1. RhAgS2 [R3m, No. 160]: r²SCAN+rVV10 net magnetic moment 0.00 μB/formula unit
2. UNaBr5 [C2/c, No. 15]: r²SCAN+U net magnetic moment 0.00 μB/formula unit
3. Al16Cu12Li [I-43m, No. 217]: DFT (r2SCAN) net magnetic moment 0.00 μB/formula unit
4. Mn3SrO4 [P6_3mc, No. 186]: r²SCAN+U net magnetic moment 0.00 μB/formula unit
5. Mn3CsO6 [C2/m, No. 12]: r²SCAN+U+rVV10 net magnetic moment 0.00 μB/formula unit
6. half-Heusler titanium cobalt antimonide: r²SCAN+rVV10 net magnetic moment 0.00 μB/formula unit
7. Mn2BO3F [Pnma, No. 62]: DFT (r2SCAN) net magnetic moment 0.00 μB/formula unit
8. AlBaSi [P6_3/mmc, No. 194]: DFT (r2SCAN) net magnetic moment 0.00 μB/formula unit
9. Ni5Gd [P6/mmm, No. 191]: DFT (r2SCAN) net magnetic moment 5.19 μB/formula unit
10. Al7CuSc3Ge [Pmmm, No. 47]: DFT (r2SCAN) net magnetic moment 0.00 μB/formula unit
11. Li4Cu6Mg2As4S13 [I-42m]: hybrid DFT (HSE06) net magnetic moment 0.00 μB/formula unit
12. Pu2NaCs3Cl9 [P-3m1, No. 164]: r²SCAN+rVV10 net magnetic moment 0.00 μB/formula unit